r2SCAN+rVV10 gives KNp2Se6 (Immm) a 400–700 nm absorption cross section per volume of a sphere in water in the small-particle limit of 4.7 μm²/μm³ and a 700–1350 nm absorption cross section per volume of a sphere in water in the small-particle limit of 2.9 μm²/μm³.
r²SCAN predicts that Ga<sub>2</sub>PtZr (Cmcm) has a 400–700 nm absorption cross section per volume of a sphere in water in the small-particle limit of 12 μm²/μm³ and a 700–1350 nm absorption cross section per volume of a sphere in water in the small-particle limit of 3.9 μm²/μm³.
r²SCAN predicts that Ga<sub>4</sub>Pt<sub>7</sub>Y<sub>3</sub> (C2/m) has a 400–700 nm absorption cross section per volume of a sphere in water in the small-particle limit of 15 μm²/μm³ and a 700–1350 nm absorption cross section per volume of a sphere in water in the small-particle limit of 5.6 μm²/μm³.
r²SCAN gives Y6Zn5Si (Cmmm) a 400–700 nm absorption cross section per volume of a sphere in water in the small-particle limit of 15 μm²/μm³ and a 700–1350 nm absorption cross section per volume of a sphere in water in the small-particle limit of 4.6 μm²/μm³.
r²SCAN predicts that Au<sub>6</sub>Zn (P4/mmm) has a 400–700 nm absorption cross section per volume of a sphere in water in the small-particle limit of 28 μm²/μm³ and a 700–1350 nm absorption cross section per volume of a sphere in water in the small-particle limit of 2.2 μm²/μm³.
r²SCAN gives CuRuZr<sub>3</sub> (Cmcm) a 400–700 nm absorption cross section per volume of a sphere in water in the small-particle limit of 14 μm²/μm³ and a 700–1350 nm absorption cross section per volume of a sphere in water in the small-particle limit of 4.1 μm²/μm³.
r²SCAN predicts that C<sub>2</sub>ScW (P6<sub>3</sub>/mmc) has a 400–700 nm absorption cross section per volume of a sphere in water in the small-particle limit of 10 μm²/μm³ and a 700–1350 nm absorption cross section per volume of a sphere in water in the small-particle limit of 7.5 μm²/μm³.
r²SCAN predicts that CoMg<sub>2</sub>Sc (P4mm) has a 400–700 nm absorption cross section per volume of a sphere in water in the small-particle limit of 17 μm²/μm³ and a 700–1350 nm absorption cross section per volume of a sphere in water in the small-particle limit of 6.1 μm²/μm³.
r²SCAN predicts that RhSiZr<sub>4</sub> (P4/mcc) has a 400–700 nm absorption cross section per volume of a sphere in water in the small-particle limit of 15 μm²/μm³ and a 700–1350 nm absorption cross section per volume of a sphere in water in the small-particle limit of 4.4 μm²/μm³.
r²SCAN gives MgHfZr2 (R-3m) a 400–700 nm absorption cross section per volume of a sphere in water in the small-particle limit of 15 μm²/μm³ and a 700–1350 nm absorption cross section per volume of a sphere in water in the small-particle limit of 5.6 μm²/μm³.
r²SCAN gives FeGeMnTi (F-43m) a 400–700 nm absorption cross section per volume of a sphere in water in the small-particle limit of 12 μm²/μm³ and a 700–1350 nm absorption cross section per volume of a sphere in water in the small-particle limit of 4.2 μm²/μm³.
r²SCAN gives Al<sub>4</sub>Ba<sub>2</sub>Ga<sub>3</sub>Sn (P-4m2) a 400–700 nm absorption cross section per volume of a sphere in water in the small-particle limit of 11 μm²/μm³ and a 700–1350 nm absorption cross section per volume of a sphere in water in the small-particle limit of 4.3 μm²/μm³.
r2SCAN+rVV10 predicts that NbNiPdTe<sub>3</sub> (P2<sub>1</sub>/m) has a 400–700 nm absorption cross section per volume of a sphere in water in the small-particle limit of 13 μm²/μm³ and a 700–1350 nm absorption cross section per volume of a sphere in water in the small-particle limit of 4.8 μm²/μm³.
r²SCAN gives AgAuIn (P4/nmm) a 400–700 nm absorption cross section per volume of a sphere in water in the small-particle limit of 16 μm²/μm³ and a 700–1350 nm absorption cross section per volume of a sphere in water in the small-particle limit of 2.1 μm²/μm³.
r²SCAN gives ordered Ba<sub>0.5</sub>Sr<sub>0.5</sub>Ga<sub>2</sub> (P6/mmm) a 400–700 nm absorption cross section per volume of a sphere in water in the small-particle limit of 15 μm²/μm³ and a 700–1350 nm absorption cross section per volume of a sphere in water in the small-particle limit of 5.7 μm²/μm³.
r²SCAN gives C<sub>2</sub>Ge<sub>2</sub>Ti<sub>3</sub>V (P3m1) a 400–700 nm absorption cross section per volume of a sphere in water in the small-particle limit of 13 μm²/μm³ and a 700–1350 nm absorption cross section per volume of a sphere in water in the small-particle limit of 6.1 μm²/μm³.
r²SCAN predicts that PSc<sub>4</sub>SiTe<sub>2</sub> (P2/m) has a 400–700 nm absorption cross section per volume of a sphere in water in the small-particle limit of 14 μm²/μm³ and a 700–1350 nm absorption cross section per volume of a sphere in water in the small-particle limit of 5.1 μm²/μm³.
r²SCAN predicts that Al<sub>6</sub>Ge<sub>2</sub>Ni (P-62m) has a 400–700 nm absorption cross section per volume of a sphere in water in the small-particle limit of 7.0 μm²/μm³ and a 700–1350 nm absorption cross section per volume of a sphere in water in the small-particle limit of 3.0 μm²/μm³.
r²SCAN predicts that ThTcAl (Pnma) has a 400–700 nm absorption cross section per volume of a sphere in water in the small-particle limit of 9.0 μm²/μm³ and a 700–1350 nm absorption cross section per volume of a sphere in water in the small-particle limit of 3.8 μm²/μm³.
r²SCAN predicts that RhRu<sub>2</sub> (Cm) has a 400–700 nm absorption cross section per volume of a sphere in water in the small-particle limit of 5.7 μm²/μm³ and a 700–1350 nm absorption cross section per volume of a sphere in water in the small-particle limit of 2.3 μm²/μm³.
r²SCAN predicts that CuPd<sub>2</sub>Zn<sub>3</sub>Zr<sub>3</sub> (P-62m) has a 400–700 nm absorption cross section per volume of a sphere in water in the small-particle limit of 16 μm²/μm³ and a 700–1350 nm absorption cross section per volume of a sphere in water in the small-particle limit of 4.4 μm²/μm³.
r²SCAN gives AlAu<sub>3</sub>Ba<sub>2</sub>Ge<sub>4</sub> (P-4m2) a 400–700 nm absorption cross section per volume of a sphere in water in the small-particle limit of 16 μm²/μm³ and a 700–1350 nm absorption cross section per volume of a sphere in water in the small-particle limit of 7.5 μm²/μm³.
r²SCAN predicts that PtAgAu6 (P4/mmm) has a 400–700 nm absorption cross section per volume of a sphere in water in the small-particle limit of 25 μm²/μm³ and a 700–1350 nm absorption cross section per volume of a sphere in water in the small-particle limit of 3.8 μm²/μm³.
r²SCAN gives CNb<sub>3</sub>Ni (Cmcm) a 400–700 nm absorption cross section per volume of a sphere in water in the small-particle limit of 13 μm²/μm³ and a 700–1350 nm absorption cross section per volume of a sphere in water in the small-particle limit of 4.1 μm²/μm³.